With TPSS, we obtain for Zn2Hg3SeTe4 (C2) (remark: doubtful: it includes the strain energy of another functional's geometry) an energy of mixing from Zn5SeTe4 and Hg5SeTe4 in the I-4 structure of 6.577 meV/atom.